First-principles data

Formula; Space group; Theory; Free-carrier plasma frequency [eV]; Root-mean-square Fermi velocity [×10⁶ m/s]; Total density of states at E_F (spin up + spin down) [per eV per atom]; Electron–phonon coupling constant λ; Transport EPC parameter; Phonon energy at 50% of the integrated transport EPC strength λ_tr [meV]
TiNb3Ir4; P4/mmm, No. 123; PBEsol + SOC; 5.7; 0.50; 0.78; 0.97; 1.04; 12
LaPd4In2; I4/mmm, No. 139; r2SCAN; 5.2; 0.68; 0.44; 0.38; 0.39; 9.4